1. CrB-type VB, dilute Al impurity: r2SCAN (remark: it replaces V) heat of solution at saturation 0.88 eV, change of volume 0.9 Å³ per solute atom
2. Co₂B [I4/mcm], dilute Ni impurity: r2SCAN (remark: it replaces Co) heat of solution at saturation 0.18 eV, change of volume 0.0 Å³ per solute atom, solute moment 0.4 μB